Formula & Symmetry & Method & Result \\
\hline
MgCdZnWO$_6$ & R3 & r²SCAN+D3(BJ)-ATM & unit-cell volume (hexagonal axes, Z = 3) 333.7 Å³ \\
MgBeZn2Te4 & R3m & HISS & volume of the unit cell (hexagonal axes) 674.5 Å³; number of formula units Z 3 \\
LaNi$_6$Si$_4$ & P$\bar{6}$m2 & DFT-PBE & cell volume 145.3 Å³; number of atoms in the cell 11; volume per atom 13.21 Å³ \\
CaCu$_2$Ge & P6$_3$/mmc & PET-MAD-S 1.6 (machine-learned potential) & volume of the conventional unit cell (8 atoms) 147.8 Å³ \\
C14 Laves phase NbFe2 & P63/mmc & DFT-PBE & volume of the unit cell 156.7 Å³; number of formula units Z 4 \\
Sr$_3$Al$_2$P$_4$ & C2/c & r²SCAN+rVV10 & cell volume 888.5 Å³; number of formula units Z 4 \\
FeSi-type MnSi & - & TPSS & cell volume (8 atoms) 90.02 Å³; volume per atom 11.25 Å³ \\
TiZnSn & P6$_3$/mmc & DFT-r2SCAN & unit cell volume 107.3 Å³; number of formula units Z 2; volume per atom 17.88 Å³ \\
SrGa$_2$Se$_4$ & Cccm & r²SCAN+rVV10 & unit cell volume (Z = 4) 743.1 Å³; volume per atom 26.54 Å³ \\
W2Se3S & Cm & GFN1-xTB (tight binding) & volume of the unit cell 218.9 Å³; number of formula units Z 2; volume per atom 18.24 Å³ \\
TiO$_2$ & P3$_2$21 & DFT-PBEsol & unit cell volume (Z = 3) 177.3 Å³; volume per atom 19.70 Å³ \\
Cd$_6$S$_5$Se & C222 & PET-OMAD-S (machine-learned potential) & volume of the conventional unit cell (Z = 2) 606.6 Å³ \\